Calculated properties

[DFT-r2SCAN] tetragonal Ti3Mn (P4/mmm): Re(ε) at 633 nm = 9.3, ε_2 at 633 nm = 23
[r2SCAN+rVV10] monoclinic PbB2Cl8 (C2/c): avg. Bader vol. (Pb) = 23.3 Å3, avg. Bader vol. (B) = 2.5 Å3, avg. Bader vol. (Cl) = 29.8 Å3